Computed values

Formula  Space group  System  Method  Harmonic heat capacity at 298 K by r2SCAN [J/(mol K)]  experiment
tetragonal Al₂GeSe  I4̄2d  -  r2SCAN, harmonic, at constant volume  89.6  -
rhombohedral Y₃ScP₄  R3̄m  -  r2SCAN, harmonic, at constant volume  181.6  -
V2BC  Cmcm  -  r2SCAN, harmonic, at constant volume  67.6  -
L12 YAl₃  Pm3̄m  -  r2SCAN, harmonic, at constant volume  90.8  -
cubic Fe₇Co₈Sn  Pm3̄m  -  r2SCAN, harmonic, at constant volume  362  -
PbLu2S4  Pnma  element: Pb  r2SCAN, harmonic, at constant volume  163.1  -
monoclinic Zr₃Ga₃Al  C2/m  -  r2SCAN, harmonic, at constant volume  162.4  -
triclinic Ga₂AlAsSe₃  P1  element: Se  r2SCAN, harmonic, at constant volume  161.7  -
tetragonal HfVSi  P4/nmm  -  r2SCAN, harmonic, at constant volume  65.7  -
orthorhombic TiNi₈Ga₃  Pmma  -  r2SCAN, harmonic, at constant volume  277  -
3R-CuRhO₂  -  element: Cu  r2SCAN, harmonic, at constant volume  74.4  -
Li2LuYFe2H12  I-42d  element: Li  r2SCAN, harmonic, at constant volume  203  -
ScF3  P6322  -  r2SCAN, harmonic, at constant volume  82.8  ScF3 (Pm-3m): heat capacity 83.7 J/(mol K) (298.15 K)
LaAu2Si2  I4/mmm  element: Au  r2SCAN, harmonic, at constant volume  117.0  -
tetragonal Tc₅Si₃  I4/mcm  -  r2SCAN, harmonic, at constant volume  176.8  -
Sc4As3  I-43d  -  r2SCAN, harmonic, at constant volume  163.8  -
trigonal Cs₂RbH₃  P3̄m1  element: H  r2SCAN, harmonic, at constant volume  119.4  -
orthorhombic Li₂BeCl₄  Pnma  -  r2SCAN, harmonic, at constant volume  153.3  -
Ba3GeO  R-3c  -  r2SCAN+rVV10, harmonic, at constant volume  120.5  -
YB12  Fm-3m  -  r2SCAN+rVV10, harmonic, at constant volume  165  -
rhombohedral TiNb₂C₂  R3̄m  -  r2SCAN, harmonic, at constant volume  92.5  -
monoclinic Mg₂Ge₃O₈  C2/m  -  r2SCAN, harmonic, at constant volume  228  -
orthorhombic Nb₂NiSi₂  Immm  -  r2SCAN, harmonic, at constant volume  107.0  -
hexagonal Hf₄SiN₃  P6₃/mmc  -  r2SCAN, harmonic, at constant volume  165.6  -
tetragonal AgAl₃Sb₂Te₂  P4̄m2  element: Ag  r2SCAN+rVV10, harmonic, at constant volume  184.8  -
tetragonal Be₂SbI  I4̄2d  -  r2SCAN, harmonic, at constant volume  85.6  -
TaNbC2  R-3m  -  r2SCAN, harmonic, at constant volume  73.6  -
rhombohedral MgCN₂  R3̄m  -  r2SCAN, harmonic, at constant volume  63.6  -
trigonal PbBAsO₅  P3₁  element: Pb  r2SCAN, harmonic, at constant volume  134.4  -
tetragonal W₃Si₄  I4/mmm  -  r2SCAN, harmonic, at constant volume  150.5  -
tetragonal CaCuIn₅  P4/mmm  -  r2SCAN, harmonic, at constant volume  170.1  -
monoclinic Ba₂TiO₄  -  -  r2SCAN, harmonic, at constant volume  143.5  heat capacity 149 J/(mol K) (298 K)